{"compound": "Bi2Se2S", "space_group": "R3m", "system": "Se-on-Bi antisite (Se_Bi), site 3a at 0 0 0", "method": "r2SCAN+rVV10 with HSE06 band edges", "remark": "further charges may be stable", "transition level above valence band (+1/-1) [eV]": 0.57, "transition level below conduction band (+1/-1) [eV]": 0.54}
{"compound": "BiInTe2", "space_group": "R3m", "system": "interstitial Bi (Bi_i)", "method": "r2SCAN+rVV10 with HSE06 band edges", "remark": "further charges may be stable; The perfect crystal gains by a distortion that a defect or a carrier set off in another calculation, so it is probably unstable at 0 K, and these numbers are for the undistorted form", "transition level above valence band (+1/0) [eV]": 0.15, "transition level below conduction band (+1/0) [eV]": 0.00}
{"compound": "SrAu2O4", "space_group": "I41/a", "system": "vacant O site (Va_O)", "method": "DD-RSH-CAM", "transition level above valence band (0/-1) [eV]": 2.87, "transition level below conduction band (0/-1) [eV]": 1.34, "transition level above valence band (-1/-2) [eV]": 3.67, "transition level below conduction band (-1/-2) [eV]": 0.54}
{"compound": "Lu(SeO3)F", "space_group": "P21/m", "system": "interstitial F (F_i)", "method": "HSE06", "transition level above valence band (+1/-1) [eV]": 1.17, "transition level below conduction band (+1/-1) [eV]": 4.24}
{"compound": "LaMg2NbN4", "space_group": "Pmn21", "system": "substitutional Ca on the La site (Ca_La)", "method": "r2SCAN with HSE06 band edges", "remark": "further charges may be stable", "transition level above valence band (0/-1) [eV]": 0.40, "transition level below conduction band (0/-1) [eV]": 3.10}
{"compound": "Zn2SiO4", "space_group": "I-42d", "system": "Co on Zn's site", "method": "r2SCAN with HSE06 band edges", "transition level above valence band (+2/+1) [eV]": 0.41, "transition level below conduction band (+2/+1) [eV]": 4.33, "transition level above valence band (+1/0) [eV]": 1.81, "transition level below conduction band (+1/0) [eV]": 2.93}
{"compound": "Zn4SeS3", "space_group": "P-43m", "system": "substitutional F on the S site (F_S)", "method": "HSE06", "transition level above valence band (+1/-1) [eV]": 2.34, "transition level below conduction band (+1/-1) [eV]": 0.72}
{"compound": "La2Ag2O2TeSe", "space_group": "P4mm", "system": "substitutional Zr on the La site (Zr_La), site 1b at 0.5 0.5 0.6", "method": "r2SCAN with HSE06 band edges", "transition level above valence band (+1/0) [eV]": 1.77, "transition level below conduction band (+1/0) [eV]": 0.28}
{"compound": "BaBi2O4", "space_group": "C2/m", "system": "substitutional N on the O site (N_O), site 4i at 0.08 0 0.17", "method": "HSE06", "transition level above valence band (+3/+2) [eV]": 0.97, "transition level below conduction band (+3/+2) [eV]": 2.75}
{"compound": "AgZnPO4", "space_group": "P21", "system": "substitutional N on the O site (N_O), site 2a at 0.23 0.17 0.68", "method": "r2SCAN with HSE06 band edges", "remark": "further charges may be stable", "transition level above valence band (0/-1) [eV]": 2.25, "transition level below conduction band (0/-1) [eV]": 1.64}
{"compound": "wolframite-type ScNbO4", "space_group": "P2/c", "system": "interstitial Sc (Sc_i)", "method": "r2SCAN with HSE06 band edges", "transition level above valence band (+3/+2) [eV]": 3.65, "transition level below conduction band (+3/+2) [eV]": 1.48, "transition level above valence band (+2/+1) [eV]": 4.02, "transition level below conduction band (+2/+1) [eV]": 1.11, "transition level above valence band (+1/0) [eV]": 4.32, "transition level below conduction band (+1/0) [eV]": 0.81}
{"compound": "chalcopyrite CuAlSe2", "space_group": "I-42d", "system": "interstitial Cu", "method": "HSE06", "remark": "further charges may be stable", "transition level above valence band (+1/-1) [eV]": 2.09, "transition level below conduction band (+1/-1) [eV]": 0.19}
{"compound": "BaV2O6", "space_group": "C222", "system": "vacant O site (Va_O), site 8l at 0.17 0.0 0.7", "method": "HSE06", "remark": "further charges may be stable", "transition level above valence band (+2/+1) [eV]": 2.85, "transition level below conduction band (+2/+1) [eV]": 1.50}
{"compound": "Ba2Al2O5", "space_group": "Imma", "system": "interstitial O (O_i)", "method": "r2SCAN with HSE06 band edges", "remark": "further charges may be stable; The perfect crystal gains by a distortion that a defect or a carrier set off in another calculation, so it is probably unstable at 0 K, and these numbers are for the undistorted form", "transition level above valence band (-1/-2) [eV]": 1.54, "transition level below conduction band (-1/-2) [eV]": 2.62}
{"compound": "Na2MgSi5O12", "space_group": "P2/c", "system": "H interstitial (H_i)", "method": "HSE06", "transition level above valence band (+1/-1) [eV]": 4.76, "transition level below conduction band (+1/-1) [eV]": 2.24}
{"compound": "zinc-blende SiGe", "space_group": "F-43m", "system": "Si vacancy, an ordered alloy", "method": "HSE06", "transition level above valence band (+1/0) [eV]": 0.14, "transition level below conduction band (+1/0) [eV]": 0.96, "transition level above valence band (0/-1) [eV]": 0.37, "transition level below conduction band (0/-1) [eV]": 0.73, "transition level above valence band (-1/-2) [eV]": 0.86, "transition level below conduction band (-1/-2) [eV]": 0.24}